Simulation summary

Crystal, Symmetry, Theory, Remark, Result
Ni2CoFe, R-3m, AM05, another spin order may be lower, total spin moment 5.38 μB per formula unit
MnBi2Te4, R-3m, r²SCANh, in its own antiferromagnetic order, total magnetic moment per formula unit 0.00 Bohr magnetons
CsCl-type CsF, Pm-3m, r²SCAN+rVV10, -, net magnetic moment 0.00 μB per formula unit
Na2CsBr3, Immm, r²SCAN+rVV10, -, magnetic moment per formula unit 0.00 μB
TiUPaO6, P-1, r²SCAN, -, magnetic moment per formula unit 3.00 μB
Au2Ti, P2/m, GGA-PBEsol, another spin order may be lower, net moment 1.14 μB/formula unit
TiN, Pm-3m, r²SCAN+SOC, -, total spin moment 0.31 μB/formula unit
HfCr2CN2, I4/mmm, GGA-PBEsol, not the ground state, net magnetic moment 4.87 μB per formula unit
FeMnGe, I4mm, r²SCAN, -, magnetic moment 5.6 μB/formula unit
V3Sr5O13, P6_3/m, r²SCAN+U, -, total magnetic moment 0.00 μB per formula unit
Cr3In2O12, P2_1/c, r²SCAN, -, net magnetic moment 0.00 μB/formula unit
Cr2Li3NaO6, P2/c, r²SCAN, -, magnetic moment 0.00 μB/formula unit
cubic Laves phase Cr2Zr, -, r²SCAN+rVV10, in its own antiferromagnetic order, net magnetic moment 0.00 μB/formula unit
Sn4VS10, C2/m, r²SCAN, another spin order may be lower, magnetic moment per formula unit 1.00 μB
Ni6LiNaGe4, Immm, GGA-PBE, -, net moment per formula unit 0.00 μB
LiSnS2, R-3m, r²SCAN, -, magnetic moment per formula unit 0.00 μB
Pd2Mg3Sc3, P-62m, r²SCAN, -, magnetic moment per formula unit 0.00 μB
NpBa2K3O6, C2/m, r²SCAN+U, -, magnetic moment 2.00 μB/formula unit
Au2PdCs4, I-42d, GGA-PBE, -, magnetic moment per formula unit 0.00 μB
Rb2NiC2O6, R-3m, r²SCAN+U, -, magnetic moment 0.00 μB per formula unit
MnGeF7, P2_1, r²SCAN+U+rVV10, the magnetic order is undecided, total magnetic moment per formula unit 4.00 μB
Ti2FeCo2, Immm, GGA-PBEsol, another spin order may be lower, total spin moment 1.33 μB per formula unit
Al2Se3, Cc, HSE, -, net magnetic moment 0.00 μB per formula unit
Co2Ta, I4/mmm, r²SCAN, -, total magnetic moment 0.00 μB per formula unit